Simulation summary

Formula  Symmetry  Case  Theory  Fundamental gap from one-shot GW on top of HSE06 including spin–orbit effects [eV]  Conduction band edge spin splitting (HSE06+G0W0 with SOC) [eV]  Separation between the CBM and the lowest empty d state in spin-orbit-corrected one-shot GW starting from HSE06 [eV]
ilmenite-type NiMnO3  R-3  start: HSE06  spin-polarised G₀W₀@HSE06 (with r2SCAN+U's spin-orbit coupling added)  3.48  0.26  0.00